[DFT (r2SCAN)] Mg2FeH6 (Fm-3m, #225): unit cell volume (36 atoms) = 257.0 Å³
[r2SCAN+rVV10] Tl2PdAs4Se8 (P-1, #2): unit cell volume = 411.4 Å³, number of formula units Z = 1
[hybrid DFT (HSE06)] RbH (Pm-3m): unit cell volume = 46.44 Å³, number of atoms in the cell = 2
[optB88-vdW] Ta2Te3Se (P3m1, #156): unit cell volume (6 atoms) = 161.0 Å³, volume per atom = 26.84 Å³
[DFT (r2SCAN)] HfFe6Al6 (C2/m): unit cell volume = 712.4 Å³, number of formula units Z = 4
[MACE-MPA-0 (machine-learned potential)] InAlO3 (P63/mmc): unit cell volume (Z = 2) = 112.3 Å³, volume per atom = 11.23 Å³
[DFT (r2SCAN)] LiRaAgAs2 (I-4m2, #119): unit cell volume (10 atoms) = 237.2 Å³, volume per atom = 23.72 Å³
[DFT (r2SCAN)] Cu6AlGa (P-6m2, #187): unit cell volume = 96.81 Å³, number of atoms in the cell = 8, volume per atom = 12.10 Å³